With a learned potential, harmonic, at constant volume, on a structure that the potential relaxed and DFT didn't, we obtain for LiH3SO5 in R3 a lattice specific heat C_v at 298 K (harmonic phonons, ML potential) of 126 J/(mol K).

Calculations on Be4NaP3 in Amm2 (element: Na) with a learned potential, harmonic, at constant volume, on a structure that the potential relaxed and DFT didn't yield a lattice specific heat C_v at 298 K (harmonic phonons, ML potential) of 157.6 J/(mol K).

With a learned potential, harmonic, at constant volume, on a structure that the potential relaxed and DFT didn't, we obtain for CdSb7As in P3m1 a lattice specific heat C_v at 298 K (harmonic phonons, ML potential) of 219.6 J/(mol K).

Calculations on BaSr2S3 in P63/mmc with PET-MAD, harmonic, at constant volume, on a structure that the potential relaxed and DFT didn't yield a lattice specific heat C_v at 298 K (harmonic phonons, ML potential) of 142.2 J/(mol K).

Experiment gives Al2CaO4 (P21/c) a heat capacity of 120.8 J/(mol K) (298.15 K). With a learned potential, harmonic, at constant volume, on a structure that the potential relaxed and DFT didn't, we obtain for Al2CaO4 in P2_1/c a lattice specific heat C_v at 298 K (harmonic phonons, ML potential) of 118.3 J/(mol K).

Calculations on SnCaLi2S4 in I-42m with a learned potential, harmonic, at constant volume, on a structure that the potential relaxed and DFT didn't yield a lattice specific heat C_v at 298 K (harmonic phonons, ML potential) of 176.0 J/(mol K).

Calculations on NbSiSb in P4/nmm (element: Sb) with a learned potential, harmonic, at constant volume, on a structure that the potential relaxed and DFT didn't yield a lattice specific heat C_v at 298 K (harmonic phonons, ML potential) of 67.2 J/(mol K).

With PET-MAD, harmonic, at constant volume, on a structure that the potential relaxed and DFT didn't, we obtain for LaRu4Sn2 in I4/mcm (element: Sn) a lattice specific heat C_v at 298 K (harmonic phonons, ML potential) of 167.3 J/(mol K).

With a learned potential, harmonic, at constant volume, on a structure that the potential relaxed and DFT didn't, we obtain for Ni3Ti3Sb4 in I-43d (element: Sb) a lattice specific heat C_v at 298 K (harmonic phonons, ML potential) of 234 J/(mol K).

Calculations on LaIO4 in Cc with a learned potential, harmonic, at constant volume, on a structure that the potential relaxed and DFT didn't yield a lattice specific heat C_v at 298 K (harmonic phonons, ML potential) of 118.8 J/(mol K).

Calculations on PbTlLi2 in Fm-3m with PET-MAD, harmonic, at constant volume, on a structure that the potential relaxed and DFT didn't yield a lattice specific heat C_v at 298 K (harmonic phonons, ML potential) of 93.6 J/(mol K).

In experiments on UCs2O4 (I4/mmm), the heat capacity is 152.76 J/(mol K) (single crystal, 298.15 K, adiabatic calorimetry). Calculations on UCs2O4 in I4/mmm with PET-OMat, harmonic, at constant volume, on a structure that the potential relaxed and DFT didn't yield a lattice specific heat C_v at 298 K (harmonic phonons, ML potential) of 153.3 J/(mol K).

Calculations on Al2MgS4 in Pc with PET-MAD, harmonic, at constant volume, on a structure that the potential relaxed and DFT didn't yield a lattice specific heat C_v at 298 K (harmonic phonons, ML potential) of 147.7 J/(mol K).

Calculations on Ti3C2O in P63/mmc (element: O) with a learned potential, harmonic, at constant volume, on a structure that the potential relaxed and DFT didn't yield a lattice specific heat C_v at 298 K (harmonic phonons, ML potential) of 106.8 J/(mol K).

With a learned potential, harmonic, at constant volume, on a structure that the potential relaxed and DFT didn't, we obtain for NaAlF4 in I41/a a lattice specific heat C_v at 298 K (harmonic phonons, ML potential) of 118.2 J/(mol K).

With a learned potential, harmonic, at constant volume, on a structure that the potential relaxed and DFT didn't, we obtain for Ru2BaSb2 in I4/mmm (element: Sb) a lattice specific heat C_v at 298 K (harmonic phonons, ML potential) of 118.5 J/(mol K).